Simulation summary

compound & observed & functional & remark & result \\
\hline
Pnma Ir2Si(001) on Pnma Sr2Ge(001) & - & r²SCAN+rVV10 with HSE06 band edges & this method failed a lab check: a barrier's change between two metals on one substrate & n-type barrier height 0.51 eV; p-type barrier height 0.27 eV \\
Fm-3m Cu(111) on P312 SrGeTeO6(11-22), fit 2 & - & r²SCAN+rVV10 with HSE06 band edges & this method failed a lab check: a barrier's change between two metals on one substrate & n-type barrier height 1.70 eV; p-type barrier height 3.55 eV \\
InP (110) with a Sn overlayer & Sn on InP: Schottky barrier for electrons = 0.35 eV (single crystal, (110) face, n-type, clean UHV-cleaved surface, I-V) & r²SCAN with HSE06 band edges & this method failed a lab check: a barrier's change between two contacts on one III–V crystal; this method failed a lab check: a barrier's change between two nitrides or other such compounds on Si or Ge & n-type barrier height 0.324 eV; p-type barrier height 1.01 eV \\
β-Ga2O3 (001) with a Ti3Sb overlayer & - & r²SCAN with HSE06 band edges & this method failed its lab check & n-type barrier height -0.02 eV; p-type barrier height 4.21 eV \\
ZrGe on Ge(001) & - & r²SCAN with HSE06 band edges & - & n-type barrier height 0.519 eV; p-type barrier height 0.133 eV \\
Au (001)/SrO-terminated SrTiO3 (001) interface & - & r²SCAN+rVV10 with HSE06 band edges & - & n-type barrier height 1.85 eV \\
TiGe2 (111) deposited on SnSe (111) [Cmcm] & - & r²SCAN+rVV10 with HSE06 band edges & this method failed a lab check: a barrier's change between two metals on one substrate & n-type barrier height 0.08 eV; p-type barrier height 0.40 eV \\
P63/mmc MnBi(10-10) on F-43m TiPtSn(110) & - & r²SCAN+rVV10 with HSE06 band edges & this method failed a lab check: a barrier's change between two metals on one substrate & n-type barrier height 0.78 eV; p-type barrier height 0.43 eV \\
Si (111) with a CoSi overlayer, with Ba segregated at the interface & - & r²SCAN with HSE06 band edges & this method failed its lab check & n-type barrier height 0.46 eV; p-type barrier height 0.66 eV \\
Bi (0001)/AlF3 (10−10) interface & - & r²SCAN+rVV10 with HSE06 band edges & - & n-type barrier height 2.04 eV \\
La on BP(001) & - & r²SCAN with HSE06 band edges & this method failed a lab check: a barrier's change between two contacts on one III–V crystal; this method failed a lab check: a barrier's change between two nitrides or other such compounds on Si or Ge & n-type barrier height 0.831 eV; p-type barrier height 1.12 eV \\
LaMg3 (110) deposited on La2SiO5 (100), fit 2 & - & r²SCAN+rVV10 with HSE06 band edges & this method failed a lab check: a barrier's change between two metals on one substrate & n-type barrier height 1.68 eV; p-type barrier height 4.56 eV \\
Al (001)/tetragonal zirconia-structured HfO2 (001) interface & Al on HfO2: Schottky barrier for electrons = 1.28 eV (film) & r²SCAN+rVV10 with HSE06 band edges & - & n-type barrier height 1.38 eV \\
δ-NbN (100) deposited on Zn2SnO4 (001) [spinel (100)] & - & r²SCAN+rVV10 with HSE06 band edges & this method failed a lab check: a barrier's change between two metals on one substrate & n-type barrier height -0.31 eV; p-type barrier height 3.12 eV \\
Pt (001)/LaAlO3 (10−14) interface & - & r²SCAN+rVV10 with HSE06 band edges & - & n-type barrier height 2.44 eV \\
TiN(001) on ZrO2(101) (tetragonal zirconia structure) & TiN on ZrO2: Schottky barrier for electrons = 2 eV (film, in ZrO2/SrO/ZrO2 capacitor stack, approximate, internal photoemission) & r²SCAN+rVV10 with HSE06 band edges & - & n-type barrier height 1.22 eV \\
MoIr3 on β-Ga2O3(100) & - & r²SCAN with HSE06 band edges & this method failed its lab check & n-type barrier height 1.04 eV; p-type barrier height 3.15 eV \\
CuZn (110)/bixbyite-structured In2O3 (110) interface & - & r²SCAN+rVV10 with HSE06 band edges & - & n-type barrier height -0.02 eV \\
IrO2 (100) deposited on SiC2N4 (110) & - & r²SCAN+rVV10 with HSE06 band edges & this method failed a lab check: a barrier's change between two metals on one substrate & n-type barrier height 3.35 eV; p-type barrier height 2.22 eV \\
Co (0001)/MgF2 (110) interface & - & r²SCAN+rVV10 with HSE06 band edges & - & n-type barrier height 3.05 eV \\
LaPt2 (100) deposited on AlInAs2 (100) [zincblende (110)] & - & r²SCAN+rVV10 with HSE06 band edges & this method failed a lab check: a barrier's change between two metals on one substrate & n-type barrier height 0.58 eV; p-type barrier height 0.82 eV \\
GaP (110) with a Pt2Ga3 overlayer & - & r²SCAN with HSE06 band edges & this method failed its lab check & n-type barrier height 1.39 eV; p-type barrier height 0.85 eV \\
Ag (001)/Hf-terminated SrHfO3 (010) interface & - & r²SCAN+rVV10 with HSE06 band edges & - & n-type barrier height 2.56 eV \\
NiB (111) deposited on Ga2AsP (100) [zincblende (110)] & - & r²SCAN+rVV10 with HSE06 band edges & this method failed a lab check: a barrier's change between two metals on one substrate & n-type barrier height 1.09 eV; p-type barrier height 0.67 eV \\
amorphous B0.9Nb0.1O1.6 on GaN & - & r²SCAN with hybrid band edges & a learned potential made the glass; this method failed a lab check: barrier for electrons & electron injection barrier 2.529 eV \\
YNi on c-BN(110) & - & r²SCAN with HSE06 band edges & this method failed its lab check & n-type barrier height 2.45 eV; p-type barrier height 3.33 eV \\
P4/mmm TiAl(110) on F-43m TiPtGe(110) & - & r²SCAN+rVV10 with HSE06 band edges & this method failed a lab check: a barrier's change between two metals on one substrate & n-type barrier height 0.989 eV; p-type barrier height 0.516 eV \\
Ni(111) on SrMoO4(112) (scheelite structure) & - & r²SCAN+rVV10 with HSE06 band edges & - & n-type barrier height 0.977 eV \\
Fm-3m Th(111) on P63/mmc WS2(0001) & - & r²SCAN+rVV10 with HSE06 band edges & this method failed a lab check: a barrier's change between two metals on one substrate & n-type barrier height 0.55 eV; p-type barrier height 0.96 eV \\
Bi (01-12) deposited on GdNbO4 (110) & - & r²SCAN+rVV10 with HSE06 band edges & this method failed a lab check: a barrier's change between two metals on one substrate; 4f levels left out & n-type barrier height 2.28 eV; p-type barrier height 2.91 eV \\
Ti3Al (10-10) deposited on TiO2 (101) [I4_1/amd] & - & r²SCAN+rVV10 with HSE06 band edges & this method failed a lab check: a barrier's change between two metals on one substrate & n-type barrier height 0.09 eV; p-type barrier height 3.50 eV \\
ZnO (000-1) with a VP4 overlayer & - & r²SCAN with HSE06 band edges & this method failed its lab check & n-type barrier height -0.17 eV; p-type barrier height 2.67 eV \\